DFT results

- AlBr3 (P21/c, monoclinic): LDA volume of the unit cell (16 atoms) 467.2 Å³
- C2Si2Ta3Ti (P3m1, trigonal): r²SCAN unit cell volume (8 atoms) 107.9 Å³
- OsAl2 (I4/mmm): HSE06+D3 volume of the unit cell 79.38 Å³, number of formula units Z 2, volume per atom 13.23 Å³
- Br5Cl5Cs2Sn4 (Cm, monoclinic): PET-OMat-S (machine-learned potential) unit cell volume (32 atoms) 1164 Å³
- PtRuAl2 (Fm-3m): PBEsol unit cell volume (Z = 4) 215.7 Å³, volume per atom 13.48 Å³
- Al6As4GaP3 (C2/m, monoclinic): PET-OMat-S (machine-learned potential) unit-cell volume 498.7 Å³, number of atoms in the cell 28, volume per atom 17.81 Å³
- Au4CaMg3 (P4/mmm, tetragonal): HSE06 unit-cell volume (8 atoms) 155.3 Å³
- Cd2MgZn3S6 (P1): MACE-MPA-0 (machine-learned potential) unit-cell volume (Z = 1) 270.2 Å³